Computed values

[DFT-LDA] InSH (Pm): volume = 20.4 Å3/atom
[HSE06 hybrid DFT] GaNb₅ (P2/m, monoclinic): lowest optical phonon frequency at Γ (imaginary shown as negative) = 106.6 cm^-1
[r²SCAN+rVV10] TaAgRb₂Se₄ (Fddd, orthorhombic): volume = 31.7 Å3/atom
[the study of doping limits (r²SCAN, against HSE06's band edges)] ZnBeGe₂As₄ (I4̄2m, tetragonal): n-type Fermi-level pinning position below the conduction band edge = -0.52 eV, p-type Fermi level limit above E_v = -0.29 eV
[r2SCAN meta-GGA] Fe₃Mn₃MgP₄ (P6̄m2, hexagonal): iron electric field gradient (EFG) asymmetry parameter = 0.02
[DFT (PBEsol)] NbTaHf₂C₄ (P2/m, monoclinic): room-temperature resistivity = 16.8 μΩ-cm
[r²SCAN+U] Ag2CuNiF6 (P21/c): formation energy = -1.73 eV per atom
[r²SCAN+rVV10] Tl2HgSnTe4 (I-42m): VB1–VB2 splitting = 0.60 eV
[r2SCAN meta-GGA] RbLiF2 (C2/c): second-order elastic constant C46 = 0.4 GPa
[r²SCAN+rVV10] La5ZnTe4 (I4/m), (100) surface, ending in Te over La: work function φ = 2.93 eV
[r2SCAN meta-GGA] AlCu₃ (P3m1, trigonal), (112̄0) surface, 5.3 Å thick film: surface energy γ = 1.51 J/m^2
[r²SCAN+U] V₂Cr₄O₉ (P3̄c1, trigonal), temp. 300 K: phonon thermal conductivity along the a axis = 20 W/m-K, κ_L along b = 20 W/m-K, κ_L along c = 20 W/m-K
[HSE06 hybrid DFT] MoInBa₂O₆ (I4/mmm, tetragonal): largest magnitude of the magnetisation integrated over one Mo-centred atomic sphere = 0.50 μB
[r²SCAN + SOC] PdYAs (Pnma, orthorhombic) (remark: The undoped crystal's own electrons and holes change the coefficient by 10 μV/K or more up to 10¹⁹ per cm³ at 300 K, up to 10²⁰ at 600 K and up to 10²⁰ at 900 K, and the second set's often at heavier doping and lower temperature too. Those values, of which some even have their sign reversed, hang on the gap, and on giving electrons and holes the same relaxation time. r2SCAN can close a real gap. HSE06 gives these bands a gap of 0.02 eV): Seebeck coefficient at zero doping and 300 K with 1/τ(E) ∝ DOS(E) = 36 μV K⁻¹, Seebeck coefficient at zero doping and 600 K with 1/τ(E) ∝ DOS(E) = 61 μV K⁻¹, Seebeck coefficient at zero doping and 900 K with 1/τ(E) ∝ DOS(E) = 65 μV K⁻¹
[r²SCAN+rVV10] La3MnS6 (Cmc21): one-dimensional rms displacement of La atoms at 0 K = 0.039 Å, one-dimensional rms displacement of Mn atoms at 0 K = 0.049 Å, one-dimensional rms displacement of S atoms at 0 K = 0.056 Å
[r²SCAN+D3(BJ)] Al₃WHf₂ (R3̄m, rhombohedral), Si-for-Al substitution (Si_Al), on 1 of 12 sublattice sites: D(E) averaged from about 0.4 eV below to about 0.4 eV above E_F = 0.543 states/eV per atom
[r²SCAN+rVV10] a-GeTeSe (atomic ratio Ge:Te:Se = 10:60:30) (remark: a learned potential made the glass; its conductivities tend to be high): minimum thermal conductivity κ_min at 300 K from the Cahill model = 0.23 W/m-K, Cahill-Pohl minimum thermal conductivity at high temperature = 0.23 W/m-K, longitudinal sound velocity v_l = 2.14 km s⁻¹, transverse sound velocity = 1.15 km s⁻¹
[r²SCAN+rVV10] K₄GeP₄S₁₂ (C2/c, monoclinic): calculated E_g^dir = 2.49 eV
[r²SCAN+rVV10] XeF₃(010) on top of NbRuSb(100): work of separation = 5.14 J/m^2, minimum interfacial distance = 1.87 Å, interfacial dipole shift = 2.18 eV
[r2SCAN meta-GGA] Sc₂S₂Te (I4/mmm, tetragonal): calculated E_g (direct) = 1.024 eV
[r²SCAN+rVV10] antifluorite Rb2O (Fm-3m) (remark: without LO-TO splitting): ω_max(Γ) = 190 cm^-1
[r²SCAN+rVV10 with HSE06 band edges] Sr₃SiO₅(101) deposited on SrSe(100): E_v(Sr₃SiO₅) - E_v(SrSe) = -1.26 eV, E_c(Sr₃SiO₅) - E_c(SrSe) = 1.42 eV
[r²SCAN+rVV10 shifted to the HSE06 gap] Ba₂PCl (R3̄m, rhombohedral): calculated E_onset − E_g = 0.01 eV, E_onset (direct absorption, α = 10/μm) = 2.52 eV, α at 589 nm (direct transitions only) = 6.7 per μm, ideal solar cell efficiency for a 0.5 μm thick absorber with direct absorption only = 25.8 %
[optB88-vdW] Mg₂Ge (P4/nmm, tetragonal): D(E) averaged from about 0.2 eV below to about 0.2 eV above E_F = 0.284 states/eV per atom